Calculated properties

We ran DFT-r2SCAN on beta-Ta2N and found that its thermal pressure slope ∂P_th/∂T along a at 300 K is 4.5 MPa/K, its b-axis thermal pressure coefficient at 300 K is 4.5 MPa/K and its thermal pressure coefficient along the c axis at 300 K is 4.5 MPa/K.

We ran DFT-r2SCAN on AuGa [Pnma] and found that its thermal pressure slope ∂P_th/∂T along a at 300 K is 6.1 MPa/K, its b-axis thermal pressure coefficient at 300 K is 4.8 MPa/K and its thermal pressure coefficient along the c axis at 300 K is 6.4 MPa/K.

We ran DFT-r2SCAN on Fe5B3 [I4/mcm] and found that its thermal pressure slope ∂P_th/∂T along a at 300 K is 4.7 MPa/K, its b-axis thermal pressure coefficient at 300 K is 4.7 MPa/K and its thermal pressure coefficient along the c axis at 300 K is 5.3 MPa/K.